Calculated properties

At the r2SCAN+rVV10 level, Zn2SbN3 (space group No. 9) shows a magnetic moment of 0.00 μB per formula unit.
At the DFT (r2SCAN) level, Al2O3 (space group Cm) shows a total magnetic moment of 0.00 μB per formula unit.
At the r2SCAN+rVV10 level, Cs2FeNiH6 (space group No. 225) shows a net magnetic moment of 0.00 μB per formula unit.
According to DFT (r2SCAN), spinel ZnCr2S4 (space group No. 227) has a net moment m per formula unit of 6.00 μB.
At the AM05 level, Co3Pt4Cu5 (space group No. 156) (remark: another spin order may be lower) shows a total magnetic moment per formula unit of 5.47 μB.
According to DFT (r2SCAN), CsRbAu2 (space group No. 225) has a magnetic moment of 0.00 μB/formula unit.
According to r2SCAN+rVV10, SrGa2Al2 (space group No. 139) has a total spin moment per formula unit of 0.00 μB.
According to mTASK, FeCo3Pt2 (space group No. 10) (remark: another spin order may be lower) has a magnetic moment of 9.99 μB/formula unit.